* tetragonal V3Fe5B2 (space group P4/mbm): DFT-r2SCAN M_tot per f.u. 1.12 Bohr magnetons
* tetragonal TiTaCo (space group I4mm): DFT-PBEsol (remark: the magnetic order is undecided) M_tot per f.u. 0.00 Bohr magnetons